Computed values

According to HSE06, Cs3RbTlBr5 (space group P1) has an atomic volume of 46.2 Å^3/atom.